Calculated properties

r2SCAN+rVV10 run on double perovskite Cs2CuSbCl6 finished: cell volume = 1097 Å³, number of atoms in the cell = 40, volume per atom = 27.42 Å³